crystal & space group & system & method & remark & E$_{sol}$ at the solubility limit [eV] & volume change ΔV [Å³ per solute atom] \\
\hline
NbAs & I41md & dilute Ti solute & r2SCAN & it replaces Nb & 0.29 & -0.9 \\
δ-WN & - & dilute In solute & r2SCAN & it replaces W & 1.34 & 5.8 \\
Zr3Zn3N & Fd-3m & dilute Cu solute & r2SCAN & it replaces Zn & -0.03 & -2.1 \\
CoNi3Si8 & Pm-3m & dilute C solute on Si's site & r2SCAN & - & 4.49 & -4.6 \\
B2 Mg1 Ni3 & P6$_{4}$22, No. 181 & dilute As solute & r2SCAN & it replaces B & 1.82 & 14.6 \\
SmIr2Si2 & I4/mmm & dilute P solute & r2SCAN & it replaces Si & 0.25 & -2.3 \\
epsilon-Cu$_{3}$Sn & Pmmn, No. 59 & dilute Y solute & r2SCAN & it replaces Sn & 1.70 & 8.3 \\
Eu1 Se3 Zr1 & Pnma, No. 62 & dilute Si solute & r2SCAN & it replaces Zr & 1.26 & -6.4 \\